Calculated properties

r²SCAN+D3(BJ) predicts that a sheet of GaSe2 [P-1] (1 layer) has a reciprocal of the direction-averaged inverse hole effective mass of 1.808 mₑ. DFT (PBEsol) predicts that Br10 Cs1 P2 Rb3 [Pmm2, #25] has a reciprocal of the direction-averaged inverse hole effective mass of 1.699 mₑ, a VRH shear modulus G of 6.29 GPa, a Young's modulus (Voigt–Reuss–Hill average) of 15.89 GPa, a νH of 0.262 and a longitudinal sound speed in the polycrystalline material of 2.300 km/s. DFT (PBEsol) predicts that Ba1 Cl1 N3 [P2₁/m, #11] (remark: doubtful) has a reciprocal of the direction-averaged inverse hole effective mass of 7.163 mₑ. mBEEF predicts that Ca2 O5 Sc2 [P4/mmm, #123] (remark: doubtful) has a reciprocal of the direction-averaged inverse hole effective mass of 1.250 mₑ. HSE06 hybrid DFT predicts that F6 Mn1 Ni1 [R3̄, #148] (remark: doubtful) has a reciprocal of the direction-averaged inverse hole effective mass of 8.100 mₑ. DFT-LDA gives Te2P2Se [R-3m] (remark: doubtful: the gap is so narrow that the bands may be inverted) a reciprocal of the direction-averaged inverse hole effective mass of 0.215 mₑ. HSE06 hybrid DFT gives B3 In2 N5 [I4̄m2, #119] (at a pressure of 8 GPa) (remark: doubtful) a reciprocal of the direction-averaged inverse hole effective mass of 0.627 mₑ. DFT (PBEsol) gives wurtzite-derived Mg₂PN₃ (-2.4% biaxial strain parallel to (100)) a reciprocal of the direction-averaged inverse hole effective mass of 1.133 mₑ, a strain energy per atom of 11.03 meV/atom and a mean biaxial stress (tension positive) of -6.647 GPa. rVV10 gives Pt1 S8 Sn1 Zr2 [P3m1, #156] a reciprocal of the direction-averaged inverse hole effective mass of 1.775 mₑ, a VRH shear modulus G of 25.34 GPa, a Young's modulus (Voigt–Reuss–Hill average) of 63.26 GPa, a second-order elastic constant C11 of 139.5 GPa and a second-order elastic constant C12 of 34.48 GPa. HSE06 hybrid DFT predicts that Hg2 Mg2 Se1 Te3 [Pm, #6] has a reciprocal of the direction-averaged inverse hole effective mass of 0.341 mₑ. DFT (PBEsol) predicts that Cs1 Po1 [Pbam, #55] (+3% biaxial strain parallel to (001)) has a reciprocal of the direction-averaged inverse hole effective mass of 0.475 mₑ, a strain energy per atom of 4.027 meV/atom and a mean biaxial stress (tension positive) of 0.490 GPa. EV93 gives Al3 As3 In2 Sb2 [Imm2, #44] a reciprocal of the direction-averaged inverse hole effective mass of 0.183 mₑ.